First-principles data

Calculations on Sr5Np5O18 in P-1 with r2SCAN+U yield a net spin moment (with spin-orbit coupling) of 8.50 μB per formula unit.

Calculations on Sr₈AgSn₂ in C2/m, #12 with r2SCAN yield a net spin moment (with spin-orbit coupling) of 1.36 μB per formula unit.